{"compound": "SrPt4Tl", "space_group": "F-43m", "method": "r²SCAN", "Sr 4d partial density of states at the Fermi level per eV per Sr atom": 0.082, "Pt 5d partial density of states at the Fermi level per eV per Pt atom": 0.33, "Tl 6s partial density of states at the Fermi level per eV per Tl atom": 0.016, "Tl 6p partial density of states at the Fermi level per eV per Tl atom": 0.11}
{"compound": "monoclinic AgPdSe₄ (silver palladium selenide)", "space_group": "No. 13", "method": "r²SCAN", "Ag 4d partial density of states at the Fermi level per eV per Ag atom": 0.37, "Pd 4d partial density of states at the Fermi level per eV per Pd atom": 0.54, "Se 4p partial density of states at the Fermi level per eV per Se atom": 0.77}
{"compound": "hexagonal Ir₇Sn₄B₃ (iridium tin boride)", "space_group": "No. 176", "method": "r²SCAN", "Ir 5d partial density of states at the Fermi level per eV per Ir atom": 0.55, "Sn 5s partial density of states at the Fermi level per eV per Sn atom": 0.051, "Sn 5p partial density of states at the Fermi level per eV per Sn atom": 0.17, "B 2p partial density of states at the Fermi level per eV per B atom": 0.099}
{"compound": "Pr4Ni7In8", "space_group": "Cmmm", "method": "r²SCAN", "Pr 5d partial density of states at the Fermi level per eV per Pr atom": 0.57, "Ni 3d partial density of states at the Fermi level per eV per Ni atom": 0.53, "In 5s partial density of states at the Fermi level per eV per In atom": 0.038, "In 5p partial density of states at the Fermi level per eV per In atom": 0.33}
{"compound": "hexagonal LaMgAg intermetallic", "space_group": "No. 187", "method": "r²SCAN", "La 5d partial density of states at the Fermi level per eV per La atom": 1.12, "La 4f partial density of states at the Fermi level per eV per La atom": 0.12, "Ag 4d partial density of states at the Fermi level per eV per Ag atom": 0.036}
{"compound": "orthorhombic V₆Cr₅Ru intermetallic", "space_group": "No. 71", "method": "r²SCAN", "V 3d partial density of states at the Fermi level per eV per V atom": 0.76, "Cr 3d partial density of states at the Fermi level per eV per Cr atom": 0.51, "Ru 4d partial density of states at the Fermi level per eV per Ru atom": 0.16}
{"compound": "orthorhombic Sc₃Zr₄Ti intermetallic", "space_group": "No. 25", "method": "r²SCAN", "Sc 3d partial density of states at the Fermi level per eV per Sc atom": 0.78, "Zr 4d partial density of states at the Fermi level per eV per Zr atom": 1.00, "Ti 3d partial density of states at the Fermi level per eV per Ti atom": 0.88}
{"compound": "monoclinic Pd₈AsS₂", "space_group": "No. 12", "method": "r²SCAN", "Pd 4d partial density of states at the Fermi level per eV per Pd atom": 0.45, "As 4s partial density of states at the Fermi level per eV per As atom": 0.24, "As 4p partial density of states at the Fermi level per eV per As atom": 0.34, "S 3p partial density of states at the Fermi level per eV per S atom": 0.56}
{"compound": "orthorhombic La₄CuSn₈ intermetallic", "space_group": "No. 25", "method": "r²SCAN", "La 5d partial density of states at the Fermi level per eV per La atom": 0.57, "La 4f partial density of states at the Fermi level per eV per La atom": 0.069, "Cu 3d partial density of states at the Fermi level per eV per Cu atom": 0.15, "Sn 5s partial density of states at the Fermi level per eV per Sn atom": 0.030, "Sn 5p partial density of states at the Fermi level per eV per Sn atom": 0.33}
{"compound": "YMgZn", "space_group": "P-62m", "method": "r²SCAN", "Y 4d partial density of states at the Fermi level per eV per Y atom": 1.38, "Zn 3d partial density of states at the Fermi level per eV per Zn atom": 0.010}
{"compound": "orthorhombic La₃SnAs (lanthanum tin arsenide)", "space_group": "No. 62", "method": "r²SCAN+rVV10", "La 5d partial density of states at the Fermi level per eV per La atom": 0.92, "La 4f partial density of states at the Fermi level per eV per La atom": 0.062, "Sn 5s partial density of states at the Fermi level per eV per Sn atom": 0.006, "Sn 5p partial density of states at the Fermi level per eV per Sn atom": 0.11, "As 4s partial density of states at the Fermi level per eV per As atom": 0.011, "As 4p partial density of states at the Fermi level per eV per As atom": 0.078}
{"compound": "cubic LaScMg₄ intermetallic", "space_group": "No. 216", "method": "r²SCAN", "La 5d partial density of states at the Fermi level per eV per La atom": 1.42, "La 4f partial density of states at the Fermi level per eV per La atom": 0.19, "Sc 3d partial density of states at the Fermi level per eV per Sc atom": 2.40}
{"compound": "monoclinic Gd₅Pd₂O₁₂ (gadolinium palladium oxide)", "space_group": "No. 12", "method": "r²SCAN", "Gd 5d partial density of states at the Fermi level per eV per Gd atom": 0.045, "Gd 4f partial density of states at the Fermi level per eV per Gd atom": 0.097, "Pd 4d partial density of states at the Fermi level per eV per Pd atom": 0.89, "O 2p partial density of states at the Fermi level per eV per O atom": 0.51}
{"compound": "orthorhombic YGeTe₄", "space_group": "No. 36", "method": "r²SCAN+rVV10", "Y 4d partial density of states at the Fermi level per eV per Y atom": 0.20, "Ge 4s partial density of states at the Fermi level per eV per Ge atom": 0.079, "Ge 4p partial density of states at the Fermi level per eV per Ge atom": 0.14, "Te 5s partial density of states at the Fermi level per eV per Te atom": 0.004, "Te 5p partial density of states at the Fermi level per eV per Te atom": 0.36}
{"compound": "ZrTaCo", "space_group": "Fddd", "method": "r²SCAN", "Zr 4d partial density of states at the Fermi level per eV per Zr atom": 0.77, "Ta 5d partial density of states at the Fermi level per eV per Ta atom": 0.67, "Co 3d partial density of states at the Fermi level per eV per Co atom": 0.56}
{"compound": "tetragonal Sr₂Au₃Zn₅ intermetallic", "space_group": "No. 115", "method": "r²SCAN", "Sr 4d partial density of states at the Fermi level per eV per Sr atom": 0.62, "Au 5d partial density of states at the Fermi level per eV per Au atom": 0.053, "Zn 3d partial density of states at the Fermi level per eV per Zn atom": 0.006}